Calculated properties

formula  functional  remark  result
P63mc ZnO(0001)B on R3m MoS2(0001), fit 2  r2SCAN+rVV10  -  work of separation 0.666 J/m²; shortest distance across 2.26 Å; interface dipole 0.243 eV
Fd-3m Ca2Ta2O7(110) on Pm-3m BaSnO3(110)  r2SCAN+rVV10  -  work of separation 1.12 J/m²; shortest distance across 1.99 Å; interface dipole 0.0159 eV
tetragonal ZnGeP2(100)/tetragonal WO3(001) stack  r2SCAN+rVV10  -  work of separation 0.53 J/m²; shortest distance across 1.55 Å; interface dipole -1.87 eV
rutile RuO2(101)/orthorhombic NiGe(001) stack, coincidence cell 2  r2SCAN+rVV10  -  work of separation 1.74 J/m²; shortest distance across 1.80 Å; contact potential 0.736 eV
cubic ZnAl2O4(110)/cubic CdTe(110) stack  r2SCAN+rVV10  -  work of separation 0.515 J/m²; shortest distance across 2.14 Å; interface dipole 0.650 eV
orthorhombic Mo2C(101)/hexagonal Sm(0001) stack  r2SCAN+rVV10  -  work of separation 3.67 J/m²; shortest distance across 2.46 Å; contact potential 0.891 eV
Fm-3m HfN(100) on I-42d SiO2(110)  r2SCAN+rVV10  this method failed a lab check: work of separation  work of separation 1.25 J/m²
tetragonal Rb2CaH4(001)/C-type Lu2O3(100) stack  r2SCAN+rVV10  -  work of separation 1.21 J/m²; shortest distance across 2.10 Å; interface dipole -0.257 eV
rhombohedral LaSb5O12(10-11)/olivine-type Ca2GeO4(101) stack  r2SCAN+rVV10  -  work of separation 1.43 J/m²; shortest distance across 2.05 Å; interface dipole 3.32 eV
Im-3m Cs(100) on F-43m InP(110)  r2SCAN+rVV10  this method failed a lab check: work of separation  work of separation 0.87 J/m²
P63mc GaN(10-10) on I41/amd SrCu2O2(100)  r2SCAN+rVV10  -  work of separation 1.49 J/m²; shortest distance across 1.85 Å; interface dipole 1.25 eV
tetragonal AgGaS2(101)/cubic ZnS(110) stack  r2SCAN+rVV10  -  work of separation 0.731 J/m²; shortest distance across 2.31 Å; interface dipole -0.173 eV
hexagonal Pt2Si3(0001)/rhombohedral SrZrN2(10-14) stack  r2SCAN+rVV10  this method failed a lab check: work of separation  work of separation 2.16 J/m²
orthorhombic Ni2Ge(001)/anti-Ruddlesden-Popper Ca4P2O(110) stack  r2SCAN+rVV10  this method failed a lab check: work of separation  work of separation 1.75 J/m²
hexagonal WSe2(0001)/rock-salt MgO(100) stack  r2SCAN+rVV10  -  work of separation 0.420 J/m²; shortest distance across 3.09 Å; interface dipole -0.0904 eV
β-Mo2N(001)/hexagonal Hf(10-11) stack  r2SCAN+rVV10  -  work of separation 4.48 J/m²; shortest distance across 2.13 Å; contact potential -0.424 eV
cubic Mg2Sn(111)/cubic NaBr(100) stack  r2SCAN+rVV10  -  work of separation 0.404 J/m²; shortest distance across 2.75 Å; interface dipole 0.859 eV
Pnma Co2Si(101) on I-42d CdGeAs2(110)  r2SCAN+rVV10  this method failed a lab check: work of separation  work of separation 2.48 J/m²
F-43m InP(100) on Fm-3m PbS(100)  r2SCAN+rVV10  -  work of separation 0.790 J/m²; shortest distance across 2.75 Å; interface dipole 0.535 eV
rhombohedral CdCl2(0001)/rhombohedral Sr2NI(11-20) stack, coincidence cell 2  r2SCAN+rVV10  -  work of separation 0.264 J/m²; shortest distance across 3.15 Å; interface dipole 1.06 eV
tetragonal Pb2ZrTiO6(110) [perovskite (100)]/tetragonal AgAlS2(101) stack  r2SCAN+rVV10  -  work of separation 1.37 J/m²; shortest distance across 1.74 Å; interface dipole -2.10 eV
orthorhombic Ni2Ge(100)/fcc Cu(110) stack  r2SCAN+rVV10  -  work of separation 3.01 J/m²; shortest distance across 2.35 Å; contact potential 0.30 eV
P63/mmc PtSb(10-10) on P63/mmc PdTe(10-10)  r2SCAN+rVV10  -  work of separation 1.51 J/m²; shortest distance across 2.77 Å; contact potential -0.26 eV
P21/c Pt5Se4(001) on P-6m2 WC(10-11)  r2SCAN+rVV10  -  work of separation 2.64 J/m²; shortest distance across 2.45 Å; contact potential 0.969 eV
Fm-3m Au(111) on F-43m BN(110)  r2SCAN+rVV10  this method failed a lab check: work of separation  work of separation 0.574 J/m²
orthorhombic LiC(011)/tetragonal AgAlS2(101) stack  r2SCAN+rVV10  -  work of separation 0.862 J/m²; shortest distance across 2.01 Å; interface dipole -1.95 eV
C15 PrMg2(110)/cubic CdSe(110) stack  r2SCAN+rVV10  this method failed a lab check: work of separation  work of separation 1.70 J/m²
stannite Cu2CdGeTe4(001)/cubic HfPdSn(100) stack  r2SCAN+rVV10  -  work of separation 2.09 J/m²; shortest distance across 2.66 Å; interface dipole 0.39 eV
tetragonal KN3(100)/monoclinic V2O5(001) stack  r2SCAN+rVV10  -  work of separation 0.32 J/m²; shortest distance across 2.83 Å; interface dipole -1.70 eV
bcc Nb(100)/rhombohedral Ni3Se2(10-11) stack  r2SCAN+rVV10  -  work of separation 3.39 J/m²; shortest distance across 2.44 Å; contact potential -1.01 eV
Fm-3m TiN(100) on Fm-3m Rh(100)  r2SCAN+rVV10  -  work of separation 3.03 J/m²; shortest distance across 2.19 Å; contact potential -2.37 eV
rhombohedral BaSnF6(11-20)/cubic GeTe(111) stack  r2SCAN+rVV10  -  work of separation 0.22 J/m²; shortest distance across 2.76 Å; interface dipole 0.00 eV